Simulation summary

Cu<sub>5</sub>Pd<sub>4</sub>Ge (P-1) was studied in r2SCAN, where its Im ε<sub>inter</sub> at ħω = 3 eV equals 9.8 and its Im ε<sub>inter</sub> at ħω = 5 eV equals 5.6.